First-principles data

* melt-quenched amorphous Sc–O (40 at.% Sc and 60 at.% O), C_{i}, average over sites: hybrid DFT (HSE06) (remark: this method failed its lab check; a learned potential made the glass) effective correlation energy U (charge -3) -0.80 eV
* melt-quenched amorphous Al–N (50 at.% Al and 50 at.% N), H_{N}, average over sites: hybrid DFT (HSE06) (remark: this method failed its lab check in oxides; a learned potential made the glass) effective correlation energy U (charge +1) -0.38 eV
* amorphous Si3N4, interstitial Co, mean over sites: hybrid DFT (HSE06) (remark: this method failed its lab check in oxides; a learned potential made the glass; only 1 of 6 sites gave a value) effective correlation energy U (charge +2) 2.04 eV
* amorphous HfSiO4, Ga on Si's site, mean over sites: hybrid DFT (HSE06) (remark: this method failed its lab check; a learned potential made the glass; only 3 of 6 sites gave a value) effective correlation energy U (charge -2) -0.98 eV
* melt-quenched amorphous Y–O (40 at.% Y and 60 at.% O), H_{O}, average over sites: hybrid DFT (HSE06) (remark: this method failed its lab check; a learned potential made the glass) effective correlation energy U (charge 0) 0.20 eV
* melt-quenched amorphous Zr–O (33.3 at.% Zr and 66.7 at.% O), Re_{Zr}, average over sites: hybrid DFT (HSE06) (remark: this method failed its lab check; a learned potential made the glass) effective correlation energy U (charge +2) 0.88 eV, effective correlation energy U (charge +1) 0.45 eV, effective correlation energy U (charge 0) 1.02 eV
* melt-quenched amorphous La–O (40 at.% La and 60 at.% O), Nb_{La}, average over sites: hybrid DFT (HSE06) (remark: this method failed its lab check; a learned potential made the glass) effective correlation energy U (charge +1) 0.18 eV, effective correlation energy U (charge 0) 0.26 eV